First-principles data

compound & symmetry & theory & result \\
\hline
Ba13Au14Bi14 & P-3m1 & DFT (r2SCAN) & volume of the conventional unit cell 1350 Å³; number of formula units Z 1 \\
AlBiS2 & R-3m & DFT-PBEsol & cell volume V (hexagonal axes) 258.7 Å³; number of atoms in the cell 12 \\
Li2CuSb & F-43m & PET-OMat-S (machine-learned potential) & unit cell volume 254.5 Å³; number of atoms in the cell 16 \\
Lu2ZrO4I2 & I4/mmm & rev-vdW-DF2 & unit cell volume 332.1 Å³; number of atoms in the cell 18 \\
LaNiZn & P-62m & DFT (r2SCAN) & unit cell volume (9 atoms) 177.6 Å³ \\
Ga2PSb & R3m & MS0 & volume of the conventional unit cell (hexagonal axes) 584.9 Å³; number of formula units Z 6; volume per atom 24.37 Å³ \\
Au3BiTe4 & I4/mmm & DFT (r2SCAN) & unit cell volume 421.4 Å³; number of formula units Z 2; volume per atom 26.33 Å³ \\
Cu2CdSiTe3S & Cm & DFT (r2SCAN) & conventional cell volume 408.6 Å³; number of formula units Z 2 \\
TiW & P2_1/m & DFT-PBEsol & volume of the conventional unit cell (Z = 2) 62.92 Å³; volume per atom 15.73 Å³ \\
SiPd & P6_3/mmc & DFT-PBEsol & conventional cell volume 61.49 Å³; number of atoms in the cell 4 \\
In2SiO3 & Cmc2_1 & DFT (r2SCAN) & unit cell volume 395.8 Å³; number of atoms in the cell 24; volume per atom 16.49 Å³ \\
CaPbMo2O8 & I-4 & PET-OMAD-S (machine-learned potential) & cell volume 330.0 Å³; number of formula units Z 2 \\
Zn2SSe & Cm & Stillinger-Weber (force field) & unit cell volume 343.1 Å³; number of formula units Z 4 \\
Bi4S4Br2ICl & Fmm2 & DFT (LDA) & volume of the unit cell 1429 Å³; number of formula units Z 4 \\
Nb5Mo & P4/mmm & DFT (r2SCAN) & conventional cell volume (6 atoms) 105.1 Å³ \\
ZrTi3O8 & P2/m & GFN1-xTB (tight binding) & volume of the unit cell 118.7 Å³; number of formula units Z 1 \\